DFT results

Q: What does r2SCAN+rVV10 give for the GdAlO3 (100)/Si (110) interface, coincidence cell 2?
A: The work of interfacial separation is 2.23 J m⁻², the minimum interfacial distance is 1.76 angstrom and the dipole-induced potential shift at the interface is -2.27 eV.

Q: What does r2SCAN+rVV10 give for Sr4RhBr5 (#12)?
A: The cell volume per atom is 34.1 A^3/atom.

Task: estimate the r2SCAN+rVV10 result for MgHg4S5 (#119).
Answer: relative change in cell parameter a (%) for a relative volume change of 1% 0.31 and Δc/c (%) per 1% ΔV/V 0.38

Task: estimate the r2SCAN+rVV10 result for a-Al0.75Te0.25O1.63 (remark: a learned potential made the glass).
Answer: mass density ρ_m 4.01 g/cm³